Calculated properties

r2SCAN gives NbRuRhGa [I-4m2] an unscreened Drude ħω_p of 4.48 eV, a lowest of the three principal unscreened plasma energies of 1.77 eV, a lowest plasmon frequency of 14.91 eV, a solar absorptance of an opaque sample of 44 %, a luminous transmittance T_lum for a 10 nm thin film of 14 % and a spectral extent of optical hyperbolicity of 0.82 eV. r2SCAN gives Sc₅RhGa₄ [No. 123] an unscreened Drude ħω_p of 3.35 eV, a lowest of the three principal unscreened plasma energies of 2.67 eV, a lowest plasmon frequency of 14.19 eV, a negative of the ratio of the real to the imaginary part of the permittivity at 633 nm of 0.08, a solar absorptance of an opaque sample of 42 % and a luminous transmittance T_lum for a 10 nm thin film of 21 %. r2SCAN predicts that Mg4Ag15In [P4/mmm] has an unscreened Drude ħω_p of 7.82 eV, a lowest of the three principal unscreened plasma energies of 7.50 eV, a lowest plasmon frequency of 7.29 eV, a negative of the ratio of the real to the imaginary part of the permittivity at 633 nm of 5.1, a solar absorptance of an opaque sample of 14 % and a luminous transmittance T_lum for a 10 nm thin film of 53 %. r2SCAN predicts that ZrNiRuGa [No. 216] has an unscreened Drude ħω_p of 3.84 eV, a lowest plasmon frequency of 15.47 eV, a solar absorptance of an opaque sample of 49 %, a luminous transmittance T_lum for a 10 nm thin film of 23 % and an average interband ε₂ between 800 and 2500 nm of 26. r2SCAN predicts that SrPtGe₂ [No. 166] has an unscreened Drude ħω_p of 4.61 eV, a lowest of the three principal unscreened plasma energies of 3.47 eV, a lowest plasmon frequency of 14.06 eV, a negative of the ratio of the real to the imaginary part of the permittivity at 633 nm of 0.09, a solar absorptance of an opaque sample of 50 % and a luminous transmittance T_lum for a 10 nm thin film of 39 %. r2SCAN predicts that BaMg₄In₂ [No. 136] has an unscreened Drude ħω_p of 3.27 eV, a lowest of the three principal unscreened plasma energies of 3.21 eV, a lowest plasmon frequency of 10.33 eV, a negative of the ratio of the real to the imaginary part of the permittivity at 633 nm of 0.56, a solar absorptance of an opaque sample of 31 % and a luminous transmittance T_lum for a 10 nm thin film of 22 %. r2SCAN gives Y₃Pt₈Cu [No. 160] an unscreened Drude ħω_p of 4.01 eV, a lowest of the three principal unscreened plasma energies of 3.96 eV, a solar absorptance of an opaque sample of 40 %, a luminous transmittance T_lum for a 10 nm thin film of 17 %, a spectral extent of optical hyperbolicity of 0.00 eV and an average interband ε₂ between 800 and 2500 nm of 40. r2SCAN gives Hf4Zr4In3 [Immm] an unscreened Drude ħω_p of 2.85 eV, a lowest of the three principal unscreened plasma energies of 1.35 eV, a lowest plasmon frequency of 15.66 eV, a negative of the ratio of the real to the imaginary part of the permittivity at 633 nm of 0.01, a solar absorptance of an opaque sample of 44 % and a luminous transmittance T_lum for a 10 nm thin film of 24 %. r2SCAN predicts that MgIn₂ [No. 63] has an unscreened Drude ħω_p of 8.78 eV, a lowest of the three principal unscreened plasma energies of 8.30 eV, a lowest plasmon frequency of 11.23 eV, a negative of the ratio of the real to the imaginary part of the permittivity at 633 nm of 2.6, a solar absorptance of an opaque sample of 11 % and a luminous transmittance T_lum for a 10 nm thin film of 15 %. r2SCAN predicts that Ba4PdAu [P4/mmm] has an unscreened Drude ħω_p of 2.68 eV, a lowest plasmon frequency of 8.08 eV, a negative of the ratio of the real to the imaginary part of the permittivity at 633 nm of 1.1, a solar absorptance of an opaque sample of 45 %, a luminous transmittance T_lum for a 10 nm thin film of 73 % and a spectral extent of optical hyperbolicity of 0.00 eV. r2SCAN predicts that Au₂InGa₂ [No. 194] has an unscreened Drude ħω_p of 6.59 eV, a lowest of the three principal unscreened plasma energies of 5.07 eV, a lowest plasmon frequency of 10.89 eV, a negative of the ratio of the real to the imaginary part of the permittivity at 633 nm of 0.20, a solar absorptance of an opaque sample of 27 % and a luminous transmittance T_lum for a 10 nm thin film of 12 %. r2SCAN predicts that Pt3GaB [R32] has an unscreened Drude ħω_p of 3.28 eV, a lowest of the three principal unscreened plasma energies of 2.85 eV, a lowest plasmon frequency of 16.08 eV, a negative of the ratio of the real to the imaginary part of the permittivity at 633 nm of 0.20, a solar absorptance of an opaque sample of 38 % and a luminous transmittance T_lum for a 10 nm thin film of 22 %. r2SCAN gives HoNi₄Cd [No. 216] an unscreened Drude ħω_p of 3.46 eV, a lowest plasmon frequency of 8.99 eV, a negative of the ratio of the real to the imaginary part of the permittivity at 633 nm of 0.63, a solar absorptance of an opaque sample of 37 %, a luminous transmittance T_lum for a 10 nm thin film of 29 % and an average interband ε₂ between 800 and 2500 nm of 52. r2SCAN predicts that Sr3In4Pb [Cmcm] has an unscreened Drude ħω_p of 1.80 eV, a lowest of the three principal unscreened plasma energies of 1.33 eV, a lowest plasmon frequency of 10.89 eV, a solar absorptance of an opaque sample of 43 %, a luminous transmittance T_lum for a 10 nm thin film of 16 % and a spectral extent of optical hyperbolicity of 0.00 eV. r2SCAN gives Ti2V3Ru [P63/mmc] an unscreened Drude ħω_p of 2.78 eV, a lowest of the three principal unscreened plasma energies of 2.16 eV, a lowest plasmon frequency of 10.98 eV, a negative of the ratio of the real to the imaginary part of the permittivity at 633 nm of 0.18, a solar absorptance of an opaque sample of 37 % and a luminous transmittance T_lum for a 10 nm thin film of 18 %. r2SCAN gives Ti₂MoPd [No. 225] an unscreened Drude ħω_p of 3.59 eV, a lowest plasmon frequency of 10.23 eV, a solar absorptance of an opaque sample of 36 %, a luminous transmittance T_lum for a 10 nm thin film of 12 % and an average interband ε₂ between 800 and 2500 nm of 59. r2SCAN gives SrLaCu₃ [No. 63] an unscreened Drude ħω_p of 3.71 eV, a lowest of the three principal unscreened plasma energies of 3.38 eV, a lowest plasmon frequency of 10.86 eV, a negative of the ratio of the real to the imaginary part of the permittivity at 633 nm of 1.1, a solar absorptance of an opaque sample of 35 % and a luminous transmittance T_lum for a 10 nm thin film of 46 %. r2SCAN gives Ca₅Pt₂Ge [No. 140] an unscreened Drude ħω_p of 2.28 eV, a lowest of the three principal unscreened plasma energies of 1.92 eV, a lowest plasmon frequency of 10.98 eV, a negative of the ratio of the real to the imaginary part of the permittivity at 633 nm of 0.10, a solar absorptance of an opaque sample of 50 % and a luminous transmittance T_lum for a 10 nm thin film of 34 %. r2SCAN predicts that Ba₂Au₃Sn₄Bi [No. 115] has an unscreened Drude ħω_p of 3.41 eV, a lowest of the three principal unscreened plasma energies of 1.71 eV, a lowest plasmon frequency of 11.15 eV, a negative of the ratio of the real to the imaginary part of the permittivity at 633 nm of 0.16, a solar absorptance of an opaque sample of 40 % and a luminous transmittance T_lum for a 10 nm thin film of 23 %. r2SCAN predicts that CaCuAgGe₂ [No. 119] has an unscreened Drude ħω_p of 5.55 eV, a lowest of the three principal unscreened plasma energies of 5.14 eV, a lowest plasmon frequency of 13.70 eV, a solar absorptance of an opaque sample of 45 %, a luminous transmittance T_lum for a 10 nm thin film of 40 % and a spectral extent of optical hyperbolicity of 0.00 eV. r2SCAN predicts that Hf3Al2 [P42/mnm] has an unscreened Drude ħω_p of 2.64 eV, a lowest of the three principal unscreened plasma energies of 2.21 eV, a lowest plasmon frequency of 17.07 eV, a negative of the ratio of the real to the imaginary part of the permittivity at 633 nm of 0.03, a solar absorptance of an opaque sample of 44 % and a luminous transmittance T_lum for a 10 nm thin film of 34 %. r2SCAN predicts that Fe₃Co₄Ge₂ [No. 164] has an unscreened Drude ħω_p of 5.66 eV, a lowest of the three principal unscreened plasma energies of 5.29 eV, a solar absorptance of an opaque sample of 41 %, a luminous transmittance T_lum for a 10 nm thin film of 21 % and an average interband ε₂ between 800 and 2500 nm of 20. r2SCAN gives Fe₂Ni₅Al [No. 139] an unscreened Drude ħω_p of 5.12 eV, a lowest of the three principal unscreened plasma energies of 4.68 eV, a lowest plasmon frequency of 12.80 eV, a negative of the ratio of the real to the imaginary part of the permittivity at 633 nm of 0.26, a solar absorptance of an opaque sample of 34 % and a luminous transmittance T_lum for a 10 nm thin film of 19 %. r2SCAN gives GeV₄Se₄S₄ [No. 216] an unscreened Drude ħω_p of 1.77 eV, a lowest plasmon frequency of 20.57 eV, a solar absorptance of an opaque sample of 67 %, a luminous transmittance T_lum for a 10 nm thin film of 55 % and an average interband ε₂ between 800 and 2500 nm of 9.2.